Mg0.5Zn1.5PN3 [No. 36], random mixed crystal by hybrid DFT (HSE06) -> bandgap calculated with spin–orbit coupling (SOC) 4.41 eV, calculated min. direct Eg (sampled k-points) 5.29 eV, calculated bowing parameter b of the energy gap 0.34 eV
GaGd3O6 [No. 36] by DFT (r2SCAN) -> dE_g/dP 16.0 meV/GPa, calculated band-gap deformation potential dE_g/d ln V -2.30 eV, calculated aV (lowest direct gap) -1.96 eV, volume scaling exponent of the magnetic moment 0.02, bulk modulus (K) 144 GPa
NiCsPS4 [No. 140] by r2SCAN+rVV10 shifted to the HSE06 gap -> threshold energy for direct absorption of 1 per micrometer 3.33 eV, calculated onset–gap separation (E_onset − E_gap) 0.35 eV, threshold energy for direct absorption of 10 per micrometer 3.48 eV, 589 nm absorption coefficient due to k-conserving transitions 0.00 per μm, ideal PCE at 0.5 μm absorber thickness (direct transitions only) 2.0 %
W3Y2O12 [No. 2] by r2SCAN0 -> calculated minimum vertical gap between the valence and conduction bands 6.88 eV, crystal density 5.51 g cm⁻³, formation energy ΔEcp relative to the most competing phases 35 meV/atom; vs expt.: W3Y2O12 (Pbcn): density 4.4 g/cm³
CaZn2 [Imma] by DFT (r2SCAN) -> aggregate shear modulus 27.0 GPa, Young's modulus of a randomly oriented polycrystal 68.6 GPa, Poisson's ratio of a randomly oriented polycrystal 0.272, elastic stiffness c11 117 GPa, elastic stiffness c12 14.5 GPa, elastic stiffness c13 37.1 GPa
Au2Na3KAs2 [No. 6] by DFT (r2SCAN) -> m*_DOS (electrons) 0.33 m₀, effective density of states for electrons at room temperature 4.7e+18 cm⁻³, ΔE to next CB 0.63 eV, hole eff. mass 0.86 m₀, mh* (DOS) 1.1 m₀, Nv at room temperature 3e+19 cm⁻³
Hf2Ru3Sb2 [R3m] by DFT (r2SCAN) -> me* 2.80 m₀
Zn5AgNi4 [No. 123] by DFT (r2SCAN) -> resistivity × MFP, worst axis 11.9 ×10⁻¹⁶ Ω m²
AuBa2N [No. 166] by mTASK -> me* 0.30 m₀
Y2SrSe4 [No. 63], T = 300 K by r2SCAN+rVV10 -> median free path of the heat carriers 9.3 nm, median heat-carrier speed 1.8 km s⁻¹, thermal-conductivity-weighted median phonon lifetime 5.2 ps
fcc Au(110)/orthorhombic Pb3O4(100) stack by r2SCAN+rVV10 -> shortest film–substrate distance 2.25 Å, interfacial dipole energy 0.280 eV
Na2ZnSe2 [Ibam] by strained cells' levels (r2SCAN, without spin-orbit coupling) -> deformation potential constant for holes 0.6 eV
Ca2ZnO3 [Immm] by DFT (r2SCAN) (remark: has imaginary modes) -> largest imaginary phonon frequency -127 cm⁻¹, ω_max 593 cm⁻¹, highest zone-centre LO frequency 593 cm⁻¹
InCo3Ti2 [No. 164] by DFT (r2SCAN) -> PDOS(EF) of titanium 3d orbitals per eV per atom of Ti 0.46, PDOS(EF) of cobalt 3d orbitals per eV per atom of Co 0.21, PDOS(EF) of indium 5s orbitals per eV per atom of In 0.013, PDOS(EF) of indium 5p orbitals per eV per atom of In 0.29
Ca2Si5N8 [Cc], (001) surface by DFT (r2SCAN) (remark: may be polar) -> surface energy 2.20 J/m²
Al5Cu2Y [No. 71] by DFT (r2SCAN) -> compression modulus 102 GPa